monoclinic Cd3Te2Se (Cc, monoclinic) by r2SCAN+rVV10 and r2SCAN -> frequency of the most intense IR-active phonon 142 cm⁻¹, integrated intensity of the strongest infrared absorption band 162 km/mol, total infrared absorption intensity 826 km/mol, highest LO frequency of the IR-active modes 191 cm⁻¹
largely disordered AlPt gate electrode on a-ZrO2 by DFT-r2SCAN (remark: a learned potential made the glass) -> work function Φ of the detached electrode 4.468 eV, unrelaxed W_sep 2.783 J m-2